{"formula": "rock salt barium sulphide", "xc": "GGA-PBE", "cell volume [Å³]": 267.3, "number of atoms in the cell": 8}
{"formula": "β-trimagnesium diarsenide", "sg": "No. 164", "xc": "vdW-DF-C09", "cell volume (5 atoms) [Å³]": 107.2}
{"formula": "trigonal tricalcium dibismuthide", "sg": "No. 164", "xc": "SevenNet-0 (machine-learned potential)", "cell volume (5 atoms) [Å³]": 177.4, "volume per atom [Å³]": 35.49}
{"formula": "monoclinic ZnCd₃Ag₈Si₄Te₈Se₈", "sg": "No. 5", "xc": "r2SCAN+rVV10", "cell volume [Å³]": 1762, "number of formula units Z": 2}